Computed values

Crystal	Symmetry	Functional	Result
In4As2S3	P1	r2SCAN+rVV10	E_form -0.55 eV/atom
Ag6RuF12	R-3	DFT (r2SCAN)	lattice vibrational free energy at 50 K 36 meV atom⁻¹; lattice vibrational free energy at 100 K 31 meV atom⁻¹; lattice vibrational free energy at 200 K 9 meV atom⁻¹; lattice vibrational free energy at 298 K -22 meV atom⁻¹; lattice vibrational free energy at 600 K -160 meV atom⁻¹; lattice vibrational free energy at 1000 K -400 meV atom⁻¹